When LiBeAl2 (Cmcm) is calculated with r²SCAN, the total magnetic moment is 0.00 μB/formula unit.
We ran r²SCAN on CeBiNpN2 (I4mm) and found that its total magnetic moment is 2.95 μB/formula unit.
We ran r2SCAN+rVV10 on Ag2Cl3 (R-3c) and found that its total magnetic moment is 0.97 μB/formula unit.
We ran r²SCAN on Mo2Nb2C3 (C2/c) and found that its total magnetic moment is 0.00 μB/formula unit.
We ran r²SCAN on Sn3Hg2Ac2 (C2/m) and found that its total magnetic moment is 0.00 μB/formula unit.
When Y4B5F4 (Amm2) is calculated with r²SCAN, the total magnetic moment is 0.00 μB/formula unit.
When cesium hexachloroiridate(IV) (Fm-3m) is calculated with GGA-PBE, the total magnetic moment is 1.00 μB/formula unit.
When Ba13Sn8Si6As22 (I-42m) is calculated with r2SCAN+rVV10, the total magnetic moment is 0.00 μB/formula unit.